{"formula": "monoclinic C2H3BF4LiN", "sg": "P21/c", "xc": "r2SCAN+rVV10", "C44 [GPa]": 9.6, "C55 [GPa]": 7.4, "C66 [GPa]": 9.0, "C15 [GPa]": -0.4, "C25 [GPa]": -3.2, "C35 [GPa]": -0.2}